First-principles data

bcc V | r²SCAN | net magnetization: 0.00 μB per atom
CuAu-I ordered In₀.₅Ga₀.₅As (space group P4̄m2, No. 115), tin–silicon defect pair (SnIn–SiIn), an ordered alloy | HSE | Eb ((Si(In)–Sn(In))⁺² from Si(In)⁺¹ + Sn(In)⁺¹, > 0 is attractive): -0.26 eV
Ba6TeSe2S3 (space group C2/m) | r2SCAN + SOC | thermopower of the undoped material at 900 K assuming DOS-proportional scattering: -604 μV/K
monoclinic CsRb₂BiCl₆ (space group P2₁/c, No. 14) | r2SCAN+rVV10 | occupation n_5p per Cs atom: 6.0 | centroid of the occupied Cs 5p PDOS (E_VBM = 0): -6.51 eV | occupation n_4p per Rb atom: 6.0 | centroid of the occupied Rb 4p PDOS (E_VBM = 0): -8.96 eV | occupation n_6s per Bi atom: 2.0 | centroid of the occupied Bi 6s PDOS (E_VBM = 0): -8.60 eV
rhombohedral AgBiSe2 (space group R-3m), Pb on Bi's site, in the growth that favours it most | r2SCAN with HSE06 band edges | defect formation energy ΔHD,q (q = 0, EF = EV): 0.34 eV | defect formation energy ΔHD,q (q = -1, EF = EV): 0.34 eV
triclinic C₁₄H₁₁Cl₃N₄O₂ (space group P1̄, No. 2) | r2SCAN+rVV10 | energy separation ΔE to the next valence band: 0.00 eV
monoclinic K₃TiBr₆ (space group P2₁/c, No. 14) | r2SCAN+U+rVV10 | VB effective density of states at 300 K: 7.8e+20 per cm³ | spacing between the uppermost valence band and the next one of like spin: 0.00 eV | magnitude of the VBM offset between spin channels: 1.08 eV
tetragonal W₂Mo₂Mn (space group P4/nmm, No. 129) | r²SCAN | D_calc: 13.08 g cm⁻³ | formation energy with respect to competing phases: 11 meV/atom | density of states at the Fermi level: 0.52 per eV per atom